1. Sc4SbTe3 (space group I4/mmm): PBEsol+SOC plasma frequency along the a axis 4.7 eV, ħω_p,c 3.3 eV
2. zinc silicate-II, lithium substitutional on zinc: r2SCAN with HSE06 band edges (remark: further charges may be stable) number of singly occupied orbitals in the 0 charge state 1, number of singly occupied orbitals in the -1 charge state 0.00
3. tetragonal NbZrCu2 (space group P4mm): DFT-HSE06 ΔH_f 0.0 eV per atom
4. orthorhombic CdSnAsP (space group I2_12_12_1): r2SCAN+rVV10 and r2SCAN (remark: signs depend on the cell's orientation) piezo constant e14 -0.08 C m⁻², piezo constant e25 -0.08 C m⁻², piezo constant e36 0.00 C m⁻²
5. trigonal SrZrTeO6 (space group P312): SevenNet-l3i5 (machine-learned potential) lowest optical phonon frequency at Γ (imaginary shown as negative) 89.67 1/cm
6. Mg3Pd7As4 (space group C2/m): DFT-r2SCAN D(E_F) 0.36 per eV per atom
7. LaCrO4 (space group I41/amd): r2SCAN+U shifted to the HSE06 gap refractive index in the long-wavelength limit 2.02, ε_inf 4.09, refractive index at 589 nm 2.10, long-wavelength refractive-index anisotropy 0.142, birefringence at a wavelength of 589 nm 0.129, direct-transition absorption onset at α = 1 × 10⁴ cm⁻¹ 2.36 eV
8. junction between In0.25Ga0.75As and GaAs0.6875Sb0.3125, coherently strained to (001)-oriented GaAs0.6875Sb0.3125: HSE06+SOC conduction band lineup (GaAs0.6875Sb0.3125 measured from In0.25Ga0.75As) 0.277 eV, valence band lineup (In0.25Ga0.75As measured from GaAs0.6875Sb0.3125) -0.272 eV, computed band gap E_g of In0.25Ga0.75As 0.814 eV, computed band gap E_g of GaAs0.6875Sb0.3125 0.819 eV
9. orthorhombic Ca3Ag3Al8 (space group Immm): DFT-r2SCAN free-carrier plasma energy without interband screening 4.10 eV, smallest eigenvalue of the unscreened plasma frequency tensor 3.77 eV, lowest plasmon energy 12.81 eV, plasmonic figure of merit −ε′/ε″ at 633 nm 0.13, fraction of incident sunlight absorbed by an opaque specimen 38 %, luminous transmittance T_lum for a 10 nm thin film 18 %
10. melt-quenched amorphous 24Y2O3·21Al2O3·55SiO2: r2SCAN+rVV10 (remark: a learned potential made the glass; this method failed its lab check; its conductivities tend to be low) k_AF (T = 300 K) 0.788 W/m-K, 300 K thermal diffusivity 0.376 mm²/s
11. elpasolite cesium sodium indium chloride(111) slab: DFT-r2SCAN VBM depth below vacuum 6.1 eV
12. triclinic Bi2FeGaO6 (space group P1): r2SCAN+U α_V/3 (r2SCAN+U, full QHA, 300 K) 2.1 ppm/K, proportion of the positive part of the thermal expansion coefficient α at 300 K cancelled by phonons with Grüneisen parameter γ < 0, from r2SCAN with a Hubbard U correction 64 %